Task: estimate the r2SCAN with HSE06 band edges result for a Ho dopant on a Cu site in Cu₂O₃ (copper sesquioxide) (#43).
Answer: number of unpaired electrons outside 4f shells in charge state +1 1 and number of unpaired electrons outside 4f shells in charge state 0 0.00

Task: estimate the r2SCAN with HSE06 band edges result for Tb vacancy in TbTaO4 (C2/c).
Answer: number of unpaired electrons outside 4f shells in charge state -2 1 and number of unpaired electrons outside 4f shells in charge state -3 0.00